First-principles data

Within PET-MAD, harmonic (on a structure that the potential relaxed and DFT didn't), SiAs2 (P-42m) is found to have an ω_upper/ω_lower of the lowest phonon gap (MLIP, 1 if none) of 1.29, a MLIP zero-point energy E_ZPE of 37.9 meV/atom, a vibrational entropy at 298 K by a learned potential of 94.5 J/(mol K) and a lattice specific heat Cv at 298 K (harmonic phonons, ML potential) of 67.8 J/(mol K).
Within a learned potential, quasi-harmonic to first order, at constant pressure, on a structure that the potential relaxed and DFT didn't, ScMoB4 (Pbam) is found to have a constant-pressure heat capacity at 300 K from a machine-learning potential of 96.0 J/(mol K).
ordered K₀.₂₅Na₀.₇₅F (Pm3̄m) was studied in PET-OMAD-S (machine-learned potential), where its directionally averaged linear coefficient of thermal expansion (CTE) at 300 K equals 39.12 ×10⁻⁶ K⁻¹, its Grüneisen parameter at 300 K equals 1.870, its heat capacity Cp at 300 K equals 49.48 J/(mol K) and its entropy at 298.15 K equals 62.84 J/(mol K).
CsCr(CO3)2 (R-3) was studied in r²SCAN+U, quasi-harmonic to first order, at constant pressure, with the electrons' part, if any, where its heat capacity at constant pressure at 300 K (r2SCAN+U) equals 157 J/(mol K).
Ag₂CaF₆Hg (R3̄) (temperature: 300) was studied in PET-OMAD, anharmonic (SCPH), at 300 K (on a structure that the potential relaxed and DFT didn't), where its V(300 K) from SCPH with an ML potential equals 15.61 A^3/atom and its S_vib (300 K, SCPH, MLIP) equals 372 J/(mol K).
rock-salt potassium bromide (KBr) (Fm3̄m) was studied in DFT-PBEsol, where its directionally averaged linear coefficient of thermal expansion (CTE) at 300 K equals 39.63 ×10⁻⁶ K⁻¹ and its entropy at 298.15 K equals 96.26 J/(mol K). When it is measured, the linear thermal expansion coefficient is 38.5 10⁻⁶/K (rocksalt) and the standard entropy is 95.9 J/(mol K) (298 K).
Within PET-MAD, anharmonic (SCPH), on a structure that the potential relaxed and DFT didn't, H₆Mg₂Rh (Fm3̄m) (temperature: 50) is found to have a S_vib (50 K, SCPH, MLIP) of 6.3 J/(mol K) and a dynamical stabilization temperature (SCPH, machine-learned potential) of 0.0 K.
LiTaH4 (R-3m) (element: H) was studied in PET-MAD, harmonic, on a structure that the potential relaxed and DFT didn't, where its ω_upper/ω_lower of the lowest phonon gap (MLIP, 1 if none) equals 2.12, its MLIP zero-point energy E_ZPE equals 157.7 meV/atom, its vibrational entropy at 298 K by a learned potential equals 64.2 J/(mol K), its MLIP-predicted mean hydrogen phonon frequency equals 1171 cm^-1, its average H force constant (MLIP) equals 86 N/m and its rms displacement of H along one axis at 0 K from a machine-learned potential equals 0.1255 Å.